Simulation summary

We ran HSE06 on NaLiAu2F8 in C2/m (under biaxial strain of +3.6% in the (001) plane) and found that its computed bandgap is 4.6 eV.

We ran HSE06 on the (1 0 0) surface of Sc5SbTe4 in I4/m (9.2 Å thick film) and found that its WF is 3.1 eV.

We ran HSE06 on NH4AlCl4 in I41/a and found that its computed minimum direct energy gap is 6.73 eV and its computed fundamental gap including spin–orbit effects is 6.72 eV.

We ran vdW-DF on Fe3N2 in I4/mmm (alternating spin-up and spin-down (110) planes) (remark: doubtful: it includes the strain energy of another functional's geometry) and found that its E − E_FM (reference started ferromagnetic) is 38.43 meV per Fe atom.

We ran r2SCAN+rVV10 shifted to the HSE06 gap on BiCuP2Se6 in R-3 and found that its refractive index extrapolated to infinite wavelength is 3.04, its ε_inf is 9.26, its refractive index at 589 nm is 3.56, its long-wavelength Δn is 0.479, its optical birefringence at 589 nm is 0.697 and its lowest photon energy with direct absorption coefficient α_dir ≥ 1 μm⁻¹ is 2.23 eV.

We ran HSE06 on TiVRhGa in F-43m and found that its computed bandgap is 0.8 eV.

We ran r2SCAN+rVV10 on the (1 1 0) surface of GaAlTe3 in Cc (remark: may be polar) and found that its specific surface energy is 0.6 J/m².

We ran r2SCAN on the (10-10) surface of LuBiO3 in R3c and found that its specific surface energy is 1.0 J/m².

We ran r2SCAN on YSn2 in Cmcm and found that its ratio of the second-largest to the largest principal plasma energy is 0.82, its fraction of incident solar radiation absorbed by a flat surface is 37 %, its visible light transmission (VLT) at 10 nm film thickness is 25.7 %, its −ε′/ε″ (555 nm) is 0.20, its power reflection coefficient at 555 nm is 55 % and its absolute reflectance anisotropy between polarizations at 555 nm is 4 points.

When holes in Ag2GaAlSe4 in I-4 is calculated with HSE06 with spin–orbit coupling, the absolute Seebeck coefficient S(T = 300 K) at doping level N = 1e+18 cm⁻³ is 470 μV K⁻¹, the absolute Seebeck coefficient S(T = 300 K) at doping level N = 1e+19 cm⁻³ is 282 μV K⁻¹, the absolute Seebeck coefficient S(T = 300 K) at doping level N = 1e+20 cm⁻³ is 142 μV K⁻¹ and the absolute Seebeck coefficient S(T = 300 K) at doping level N = 1e+21 cm⁻³ is 74 μV K⁻¹.

When Ca2PtIrO6 in C2/m is calculated with r2SCAN, the Curie-Weiss temperature θ_CW is -66 K.

We ran r2SCAN+rVV10 on Tl3Pu2SbSe6 in C2/m and found that its electron DOS effective mass is 5.2 m_0, its conduction-band effective DOS at 300 K is 3e+20 per cm³, its E(next same-spin CB) − E(lowest CB) is 0.01 eV, its hole mass is 2.8 m_0, its effective hole mass for density of states calculations is 2.5 m_0 and its N_V (300 K) is 9.7e+19 per cm³.

We ran r2SCAN on Y12Co6Te in Im-3 and found that its average Co Bader charge is -1.91 e and its average Te Bader charge is -1.72 e.

We ran r2SCAN on SrLa8Co2 in C2/m and found that its reflectivity (450 nm) is 57 %, its reflectivity (550 nm) is 62 %, its reflectivity (633 nm) is 60 % and its reflectivity (650 nm) is 60 %.

We ran r2SCAN on Pt9CuGa2 in P4/mmm and found that its reflectivity (450 nm) is 62 %, its reflectivity (550 nm) is 65 %, its reflectivity (633 nm) is 62 % and its reflectivity (650 nm) is 61 %.

When BaYAlO4 in I4mm is calculated with PBEsol, the average volume per atom is 13 Å3/atom.